First-principles data

We ran r2SCAN meta-GGA on DyAg2In in Fm-3m and found that its free-carrier plasma frequency is 4.9 eV, its root mean square electron velocity on the Fermi surface is 0.75 ×10⁶ m/s, its electronic density of states N(E_F) for both spin directions is 0.35 per eV per atom, its electron–phonon coupling constant λ is 0.39, its λ_tr is 0.43 and its λ_tr-weighted median phonon energy is 6.8 meV.
We ran r²SCAN shifted to the HSE06 gap on CdHfTeO6 in P-31c, no. 163 and found that its photon energy hν at the 1 per micron onset of direct absorption is 4.44 eV, its calculated energy difference ΔE (absorption onset minus band gap) is 0.50 eV, its photon energy hν at the 10 per micron onset of direct absorption is 5.25 eV, its α at 589 nm (direct transitions only) is 0.00 per μm and its theoretical maximum power conversion efficiency of a 0.5 μm thick solar cell from direct absorption is 0.0 %.